Computed values

| Formula | Symmetry | Case | Method | Remark | Result |
|---|---|---|---|---|---|
| sodium(110)/orthorhombic perovskite-structured lanthanum scandate (010) | - | - | r²SCAN+rVV10 | - | spacing 1.19 Å |
| CeO$_{6}$Sr$_{2}$Ta | P2$_{1}$/c | - | r²SCAN+U | - | electrons per atom (filled shells, Ce 5d) 1.2; band centre from the valence band top (filled shells, Ce 5d) -5.23 eV; electrons per atom (filled shells, Ce 4f) 1.2; band centre from the valence band top (filled shells, Ce 4f) -0.49 eV; electrons per atom (filled shells, Ta 5d) 2.3; band centre from the valence band top (filled shells, Ta 5d) -6.10 eV |
| Zn3Be4O7 | P21 | - | r2SCAN | - | density 4.72 g/cm³; energy above competing phases 32 meV/atom; cohesive energy 5.19 eV/atom |
| sulfuric anhydride | P2$_{1}$/c | conduction electrons | PBEsol on HSE06 bands | The power factor isn't converged with the carriers' mesh of wavevectors | density of states mass of all valleys at 300 K 0.77 m_e; effective density of states at 300 K 1.7 ×10¹⁹ per cm³; modelled Seebeck coefficient at 1e18 per cm3 at 300 K -400 μV/K; modelled highest power factor at 300 K 3.0 μW/(cm K²); electronic permittivity 2.40; static permittivity 5.2 |
| CrCuS$_{4}$Tl$_{2}$ | Fddd | - | r²SCAN with spin–orbit coupling | - | magnetic anisotropy constant 0.058 MJ/m³; magnetic anisotropy energy 0.070 meV per magnetic atom; spin magnetisation 0.06 T |
| CuZnSi2O6 | C2/c | - | r2SCAN | - | nearest neighbours (Si–O) 1.61 Å; nearest neighbours (Zn–O) 1.90 Å; nearest neighbours (Cu–O) 1.91 Å |
| MnTeO3 | Pnma | - | r²SCAN+U | - | electrons per atom (filled shells, Mn 3d) 5.2; band centre from the valence band top (filled shells, Mn 3d) -2.49 eV; electrons per atom (filled shells, Te 5s) 1.4; band centre from the valence band top (filled shells, Te 5s) -8.54 eV; electrons per atom (filled shells, Te 5p) 1.9; band centre from the valence band top (filled shells, Te 5p) -4.99 eV |
| AsTe$_{3}$V$_{3}$ | P6$_{3}$/m | - | r²SCAN shifted to the HSE06 gap | - | refractive index at long wavelengths 6.01; electronic permittivity 36.1; refractive index at 589 nm 3.17; birefringence at long wavelengths 0.956; birefringence at 589 nm 0.595; onset of direct absorption at 1 per μm 0.27 eV |
| Sr2In3 | Cmce | - | r2SCAN | - | formation energy -0.52 eV/atom |
| Ca$_{3}$O$_{10}$SeTe$_{2}$ | P2$_{1}$ | - | r2SCAN | - | electrons per atom (filled shells, Te 5s) 1.3; band centre from the valence band top (filled shells, Te 5s) -7.63 eV; electrons per atom (filled shells, Te 5p) 1.9; band centre from the valence band top (filled shells, Te 5p) -3.61 eV; electrons per atom (filled shells, Se 4p) 1.4; band centre from the valence band top (filled shells, Se 4p) -5.84 eV |
| Na4ThS4 | C2/m | - | r²SCAN+rVV10 | - | mean Bader basin volume (Na) 10.0 Å³; mean Bader basin volume (Th) 21.0 Å³; mean Bader basin volume (S) 38.7 Å³ |
| Cu$_{2}$HgSeSiTe$_{3}$ | Cm | conduction electrons | HSE06 with spin–orbit coupling | - | Seebeck coefficient at 300 K (doping 1e+18 per cm³) -276 μV/K; Seebeck coefficient at 300 K (doping 1e+19 per cm³) -117 μV/K; Seebeck coefficient at 300 K (doping 1e+20 per cm³) -42 μV/K |